Calculations on BSi2V [R3m, #160] with MACE-MPA-0 (machine-learned potential) yield a unit cell volume (hexagonal axes, Z = 3) of 142.5 Å³ and a volume per atom of 11.87 Å³.

Calculations on TiPtSi [F-43m] with r²SCAN yield a unit-cell volume of 202.0 Å³ and a number of atoms in the cell of 12.

With HSE06, we obtain for K2InSbI6 [R3] a volume of the conventional unit cell (hexagonal axes) of 1412 Å³ and a number of atoms in the cell of 30.

With PBEsol, we obtain for CuCr2S4 [Fd-3m] a unit cell volume (Z = 8) of 908.1 Å³.

With PBEsol, we obtain for Re5V3 [P4/mmm, #123] a volume of the unit cell of 111.0 Å³, a number of atoms in the cell of 8 and a volume per atom of 13.88 Å³.

Calculations on AuNbSb3Ta [I212121, #24] with r²SCAN yield a cell volume V of 502.0 Å³ and a number of formula units Z of 4.

With SevenNet-0 (machine-learned potential), we obtain for Li4Sr3Ge2N6 [C2/m] a unit cell volume (Z = 2) of 397.5 Å³.

Calculations on S5Se2TeZr4 [P3m1, #156] with r2SCAN+D3(BJ) yield a unit cell volume (12 atoms) of 295.7 Å³.

Calculations on Ca7N2Tl3 [Cmmm, #65] with r²SCAN yield a volume of the unit cell of 587.8 Å³ and a number of atoms in the cell of 24.

Calculations on NOP [P1, #1] with r²SCAN yield a volume of the unit cell of 299.3 Å³ and a number of atoms in the cell of 24.

With LDA, we obtain for Te2Zr [P-3m1, #164] a volume of the conventional unit cell (3 atoms) of 85.03 Å³.

Calculations on InGaZnO4 [R3m] with PET-MAD-S 1.6 (machine-learned potential) yield a volume of the unit cell (hexagonal axes) of 244.3 Å³ and a number of atoms in the cell of 21.

With r²SCAN, we obtain for CsTe2V [C2/c, #15] a conventional cell volume of 663.9 Å³ and a number of atoms in the cell of 16.

With PBE, we obtain for BaO6SrZr2 [P4/mmm, #123] a conventional cell volume of 148.7 Å³, a number of atoms in the cell of 10 and a volume per atom of 14.87 Å³.

With CHGNet 0.3.0 (machine-learned potential), we obtain for InMnO4Sr [I4mm, #107] (remark: not the ground state) a cell volume (Z = 2) of 182.6 Å³.

Calculations on Cd4S3Se [Pmm2] with PET-MAD-S 1.6 (machine-learned potential) yield a cell volume V of 209.4 Å³ and a number of formula units Z of 1.

With r²SCAN, we obtain for Cl2CsHgNO3 [P63/mmc, #194] a unit cell volume (16 atoms) of 348.4 Å³ and a volume per atom of 21.77 Å³.

With PBEsol, we obtain for CsI [P63/mmc] a unit-cell volume of 278.7 Å³ and a number of atoms in the cell of 4.

With PBEsol, we obtain for Al3Co3HfRu3Zr2 [Imm2, #44] a cell volume (24 atoms) of 341.5 Å³.

With r²SCAN, we obtain for LiCN [Pnma] a conventional cell volume (Z = 4) of 209.8 Å³.

With r²SCAN, we obtain for CoFe9Mn3 [P1, #1] a unit-cell volume (Z = 1) of 156.5 Å³.

Calculations on Bi2NiTi4 [I4/mcm, #140] with PBEsol yield a cell volume of 523.9 Å³ and a number of atoms in the cell of 28.

With r²SCAN, we obtain for CuGa3Sr2Y2 [Pmm2, #25] a conventional cell volume (8 atoms) of 215.6 Å³.

Calculations on BCaNPt [P4/nmm, #129] with r²SCAN yield a volume of the conventional unit cell (Z = 2) of 108.9 Å³.

With MACE-MPA-0 (machine-learned potential), we obtain for CRuZr2 [P63/mmc, #194] a unit cell volume of 125.6 Å³, a number of formula units Z of 2 and a volume per atom of 15.70 Å³.

With GFN1-xTB (tight binding), we obtain for hcp Cu a cell volume V (2 atoms) of 28.01 Å³.

With HSE06, we obtain for Nb3CrAl2C2 [P3m1] a unit-cell volume of 107.9 Å³ and a number of formula units Z of 1.

Calculations on Pb4S3SnTe2 [I4mm, #107] with PET-OMat-S (machine-learned potential) yield a volume of the conventional unit cell (Z = 2) of 600.3 Å³.

Calculations on AsBiCaO6 [P312, #149] with PBEsol yield a volume of the unit cell (Z = 1) of 117.9 Å³.

Calculations on Mn4P4Rb2Sr [I4/mmm, #139] with r2SCAN+rVV10 yield a volume of the conventional unit cell (22 atoms) of 480.7 Å³.

With LDA, we obtain for Ga2B2As3Sb [R3m] a conventional cell volume (hexagonal axes, Z = 3) of 449.4 Å³.

Calculations on BaCoNiP2 [I-4m2, #119] with PBEsol yield a unit-cell volume of 174.0 Å³ and a number of formula units Z of 2.